First-principles data

C15 LaNi2 (space group Fd-3m); r2SCAN meta-GGA; unit cell volume (24 atoms): 390.7 Å³
Mn3 Zn2 (space group Cmcm, no. 63); r2SCAN meta-GGA; unit cell volume: 286.8 Å³; number of formula units Z: 4
Ga4B3As7 (space group R3m); DFT (PBEsol); unit cell volume (hexagonal axes): 784.3 Å³; number of formula units Z: 3; volume per atom: 18.67 Å³
Fe1 O3 Sb1 (space group Pm, no. 6); CHGNet 0.3.0 (machine-learned potential) (remark: not the ground state); unit cell volume: 69.66 Å³; number of formula units Z: 1; volume per atom: 13.93 Å³
Al3 In1 O8 Zn2 (space group Cm, no. 8); MACE-MPA-0+D3(BJ) (machine-learned potential); unit cell volume (28 atoms): 297.1 Å³
fluorite-type LuH2 (space group Fm-3m); PET-OMAD-S (machine-learned potential); unit cell volume: 122.8 Å³; number of formula units Z: 4; volume per atom: 10.23 Å³
BaSrCdAs2 (space group Cmc21); PET-OMAD-S (machine-learned potential); unit cell volume (Z = 4): 591.4 Å³; volume per atom: 29.57 Å³
Sc2HfRu3 (space group P4/mmm); r2SCAN meta-GGA; unit cell volume (6 atoms): 98.82 Å³; volume per atom: 16.47 Å³
Sc2AlInO6 (space group P21/c); DFT (PBEsol); unit cell volume (20 atoms): 210.2 Å³
Mg2Sc3CrS8 (space group R-3m); r2SCAN meta-GGA; unit cell volume (hexagonal axes, 42 atoms): 879.5 Å³; volume per atom: 20.94 Å³
Cu2 Mg1 Se3 Sn1 Te1 (space group Cm, no. 8); HSE06 hybrid DFT; unit cell volume (16 atoms): 411.1 Å³
CoFe2O4 (space group Imma); r2SCAN meta-GGA; unit cell volume: 289.8 Å³; number of formula units Z: 4